Simulation summary

rock-salt NbC [Fm-3m], at 7.5 GPa | DFT-PBE | mean linear thermal expansivity at 300 K 5.387 ppm/°C | Grüneisen parameter at 300 K 1.922 | molar heat capacity at constant pressure and 300 K 37.44 J/(mol K) | absolute entropy at 298.15 K 35.00 J/(mol K); vs experiment: NbC (B1, Fm-3m) at ambient pressure: heat capacity 36.8 J/(mol K); NbC (Fm-3m) at ambient pressure: standard entropy 35.4 J/(mol K) (298 K); NbC (face-centred cubic, Fm-3m) at ambient pressure: linear thermal expansion coefficient 6.84 10⁻⁶/K
delafossite CuInO2 [R-3m, rhombohedral] | DFT-PBEsol | softest optical mode frequency at q = 0 (negative if unstable) 125.0 cm^-1 | mean linear thermal expansivity at 300 K 4.222 ppm/°C | linear thermal expansion coefficient perpendicular to the c axis at 300 K 5.193 ppm/°C | c-axis coefficient of thermal expansion (CTE) at 300 K 2.281 ppm/°C | Grüneisen parameter at 300 K 0.654 | molar heat capacity at constant pressure and 300 K 80.88 J/(mol K)
K2Pt [Fm-3m, cubic] | DFT-PBEsol | softest optical mode frequency at q = 0 (negative if unstable) 93.15 cm^-1 | mean linear thermal expansivity at 300 K 27.93 ppm/°C | Grüneisen parameter at 300 K 1.211 | molar heat capacity at constant pressure and 300 K 75.87 J/(mol K) | absolute entropy at 298.15 K 149.67 J/(mol K)
AgCuAl2 [P-6m2, hexagonal] | PET-OMAD-S (machine-learned potential) | absolute entropy at 298.15 K 140.52 J/(mol K)